{"formula": "AlHf3N5", "sg": "R-3m, rhombohedral", "xc": "r2SCAN meta-GGA", "formation energy per atom [eV atom⁻¹]": -1.7}